DFT results

r²SCAN gives CuLaO3 (space group R-3c, no. 167) a mean linear thermal expansion (100 K) of 4.7 ppm/K, a mean linear thermal expansion (200 K) of 8.2 ppm/K, a mean linear thermal expansion (300 K) of 9.9 ppm/K, a mean linear thermal expansion (400 K) of 10.7 ppm/K, a mean linear thermal expansion (500 K) of 11.1 ppm/K and a mean linear thermal expansion (700 K) of 11.5 ppm/K.

r²SCAN gives InRhLa (space group P-62m, no. 189) a mean linear thermal expansion (100 K) of 12.3 ppm/K, a mean linear thermal expansion (200 K) of 13.9 ppm/K, a mean linear thermal expansion (300 K) of 14.2 ppm/K, a mean linear thermal expansion (400 K) of 14.3 ppm/K, a mean linear thermal expansion (500 K) of 14.4 ppm/K and a mean linear thermal expansion (700 K) of 14.5 ppm/K.

r²SCAN predicts that C40 CrSi2 (space group P6222, no. 180) has a mean linear thermal expansion (100 K) of 2.2 ppm/K, a mean linear thermal expansion (200 K) of 5.9 ppm/K, a mean linear thermal expansion (300 K) of 7.5 ppm/K, a mean linear thermal expansion (400 K) of 8.2 ppm/K, a mean linear thermal expansion (500 K) of 8.6 ppm/K and a mean linear thermal expansion (700 K) of 8.9 ppm/K. Experiment gives it a linear thermal expansion coefficient of 13 10⁻⁶/K (hexagonal).

r2SCAN+rVV10 gives Cu2CdGeTe4 (space group I-42m) a mean linear thermal expansion (1000 K) of 9.9 ppm/K and a mean linear thermal expansion (1300 K) of 10.0 ppm/K.

r²SCAN gives ZnYPO (space group R-3m, no. 166) a mean linear thermal expansion (100 K) of 5.5 ppm/K, a mean linear thermal expansion (200 K) of 9.1 ppm/K, a mean linear thermal expansion (300 K) of 10.4 ppm/K, a mean linear thermal expansion (400 K) of 10.9 ppm/K, a mean linear thermal expansion (500 K) of 11.2 ppm/K and a mean linear thermal expansion (700 K) of 11.4 ppm/K.

r²SCAN predicts that Y7LaO12 (space group C2/c, no. 15) has a mean linear thermal expansion (1000 K) of 8.1 ppm/K and a mean linear thermal expansion (1300 K) of 8.2 ppm/K.

r²SCAN gives Sn3Ge (space group P-4m2) a mean linear thermal expansion (1000 K) of 7.3 ppm/K and a mean linear thermal expansion (1300 K) of 7.4 ppm/K.

r²SCAN predicts that BaNb7O9 (space group P4/mmm) has a mean linear thermal expansion (1000 K) of 7.6 ppm/K and a mean linear thermal expansion (1300 K) of 7.7 ppm/K.

r2SCAN+U predicts that orthorhombic CaVO3 (space group Pnma) has a mean linear thermal expansion (100 K) of 3.5 ppm/K, a mean linear thermal expansion (200 K) of 6.6 ppm/K, a mean linear thermal expansion (300 K) of 8.0 ppm/K, a mean linear thermal expansion (400 K) of 8.6 ppm/K, a mean linear thermal expansion (500 K) of 9.0 ppm/K and a mean linear thermal expansion (700 K) of 9.3 ppm/K.

r²SCAN predicts that Pb4ZrTi3O12 (space group I4mm) has a mean linear thermal expansion (100 K) of 1.5 ppm/K, a mean linear thermal expansion (200 K) of 2.5 ppm/K, a mean linear thermal expansion (300 K) of 2.8 ppm/K, a mean linear thermal expansion (400 K) of 2.8 ppm/K, a mean linear thermal expansion (500 K) of 2.8 ppm/K and a mean linear thermal expansion (700 K) of 2.8 ppm/K.

r²SCAN gives Heusler MnFe2Si a mean linear thermal expansion (1000 K) of 11.2 ppm/K and a mean linear thermal expansion (1300 K) of 11.5 ppm/K.

r²SCAN gives Zn3Ni2Si (space group Fd-3m, no. 227) a mean linear thermal expansion (100 K) of 9.0 ppm/K, a mean linear thermal expansion (200 K) of 12.9 ppm/K, a mean linear thermal expansion (300 K) of 14.0 ppm/K, a mean linear thermal expansion (400 K) of 14.5 ppm/K, a mean linear thermal expansion (500 K) of 14.8 ppm/K and a mean linear thermal expansion (700 K) of 15.0 ppm/K.

r2SCAN+rVV10 predicts that Ga4BiAs3 (space group Amm2) has a mean linear thermal expansion (1000 K) of 7.3 ppm/K and a mean linear thermal expansion (1300 K) of 7.4 ppm/K.

r²SCAN predicts that alumotantite (TaAlO4) has a mean linear thermal expansion (100 K) of 1.1 ppm/K, a mean linear thermal expansion (200 K) of 3.1 ppm/K, a mean linear thermal expansion (300 K) of 4.5 ppm/K, a mean linear thermal expansion (400 K) of 5.3 ppm/K, a mean linear thermal expansion (500 K) of 5.8 ppm/K and a mean linear thermal expansion (700 K) of 6.3 ppm/K.

r²SCAN gives tetragonal Ta (space group P-421m, no. 113) a mean linear thermal expansion (100 K) of 4.1 ppm/K, a mean linear thermal expansion (200 K) of 5.1 ppm/K, a mean linear thermal expansion (300 K) of 5.3 ppm/K, a mean linear thermal expansion (400 K) of 5.4 ppm/K, a mean linear thermal expansion (500 K) of 5.5 ppm/K and a mean linear thermal expansion (700 K) of 5.5 ppm/K. In the lab, Ta (β, P-421m) shows a linear thermal expansion coefficient of 6 10⁻⁶/K (film).

r²SCAN gives In3Ru (space group P42/mnm, no. 136) a mean linear thermal expansion (1000 K) of 8.5 ppm/K and a mean linear thermal expansion (1300 K) of 8.5 ppm/K.